Simulation summary

## S (space group P3121, #152)
PET-MAD-S 1.6 (machine-learned potential) results
unit cell volume: 82.88 Å³
number of atoms in the cell: 3
volume per atom: 27.63 Å³

## CoLiAsO4 (space group Pc, #7)
GGA-PBE results
unit cell volume: 184.7 Å³
number of atoms in the cell: 14

## Hg2TeI2 (space group P212121)
r2SCAN+rVV10 results
unit cell volume: 1560 Å³
number of atoms in the cell: 40

## cubic Ag2O
GGA-PBEsol results
unit cell volume (6 atoms): 104.8 Å³